When Ba2Au4Ge3Bi [P-4m2] is calculated with r2SCAN meta-GGA, the Ge 4p PDOS per atom integrated over occupied states is 3.2, the occupied Ge 4p band center relative to the Fermi level is -2.90 eV, the Bi 6s PDOS per atom integrated over occupied states is 1.9, the occupied Bi 6s band center relative to the Fermi level is -11.05 eV, the Bi 6p PDOS per atom integrated over occupied states is 3.5 and the occupied Bi 6p band center relative to the Fermi level is -3.16 eV.
We ran r²SCAN+rVV10 on TlCaInSe3 [Cmcm] and found that its Se 4p PDOS per atom integrated over occupied states is 4.8 and its centre of gravity of the occupied Se 4p states with respect to the top of the valence band is -1.77 eV.
When Sc10C3Bi4 [I4/mmm] is calculated with r2SCAN meta-GGA, the Bi 6p PDOS per atom integrated over occupied states is 4.0 and the occupied Bi 6p band center relative to the Fermi level is -3.63 eV.
We ran r2SCAN meta-GGA on Mg14NiSn [Amm2] and found that its Ni 3d PDOS per atom integrated over occupied states is 9.1, its occupied Ni 3d band center relative to the Fermi level is -1.29 eV, its Sn 5s PDOS per atom integrated over occupied states is 1.8, its occupied Sn 5s band center relative to the Fermi level is -7.66 eV, its Sn 5p PDOS per atom integrated over occupied states is 4.1 and its occupied Sn 5p band center relative to the Fermi level is -3.13 eV.
We ran r2SCAN meta-GGA on LiSn(CO3)(PO4) [P2_1/m] and found that its P 3p PDOS per atom integrated over occupied states is 1.0, its centre of gravity of the occupied P 3p states with respect to the top of the valence band is -5.51 eV, its O 2p PDOS per atom integrated over occupied states is 4.9 and its centre of gravity of the occupied O 2p states with respect to the top of the valence band is -2.99 eV.
We ran r2SCAN meta-GGA on Y4CNS2 [P2/m] and found that its S 3p PDOS per atom integrated over occupied states is 4.7 and its occupied S 3p band center relative to the Fermi level is -4.84 eV.
When SrPdAuGa2 [P4/nmm] is calculated with r2SCAN meta-GGA, the Pd 4d PDOS per atom integrated over occupied states is 9.4, the occupied Pd 4d band center relative to the Fermi level is -3.35 eV, the Au 5d PDOS per atom integrated over occupied states is 9.6, the occupied Au 5d band center relative to the Fermi level is -5.15 eV, the Ga 4s PDOS per atom integrated over occupied states is 1.4 and the occupied Ga 4s band center relative to the Fermi level is -6.36 eV.
We ran r2SCAN meta-GGA on LaRuAsF [P4/nmm] and found that its La 5d PDOS per atom integrated over occupied states is 1.5, its occupied La 5d band center relative to the Fermi level is -3.82 eV, its La 4f PDOS per atom integrated over occupied states is 0.2, its occupied La 4f band center relative to the Fermi level is -2.67 eV, its Ru 4d PDOS per atom integrated over occupied states is 7.4 and its occupied Ru 4d band center relative to the Fermi level is -2.65 eV.
When Gd6TcO12 [R-3] is calculated with r2SCAN meta-GGA, the Gd 5d PDOS per atom integrated over occupied states is 1.2, the centre of gravity of the occupied Gd 5d states with respect to the top of the valence band is -3.28 eV, the Gd 4f PDOS per atom integrated over occupied states is 7.1, the centre of gravity of the occupied Gd 4f states with respect to the top of the valence band is -2.98 eV, the Tc 4d PDOS per atom integrated over occupied states is 4.3 and the centre of gravity of the occupied Tc 4d states with respect to the top of the valence band is -5.18 eV.
When KIn4I5 [I4/m] is calculated with r²SCAN+rVV10, the K 3p PDOS per atom integrated over occupied states is 6.0, the centre of gravity of the occupied K 3p states with respect to the top of the valence band is -14.08 eV, the In 5s PDOS per atom integrated over occupied states is 1.9, the centre of gravity of the occupied In 5s states with respect to the top of the valence band is -3.26 eV, the In 5p PDOS per atom integrated over occupied states is 1.0 and the I 5p PDOS per atom integrated over occupied states is 5.3.
When AuSbSe [Pmn2_1] is calculated with r²SCAN+rVV10, the Se 4p PDOS per atom integrated over occupied states is 4.5 and the occupied Se 4p band center relative to the Fermi level is -3.73 eV.
When DyCuS2 [Pnma] is calculated with r2SCAN meta-GGA, the Dy 5d PDOS per atom integrated over occupied states is 1.9, the Cu 3d PDOS per atom integrated over occupied states is 9.7, the centre of gravity of the occupied Cu 3d states with respect to the top of the valence band is -1.86 eV, the S 3p PDOS per atom integrated over occupied states is 4.8 and the centre of gravity of the occupied S 3p states with respect to the top of the valence band is -3.26 eV.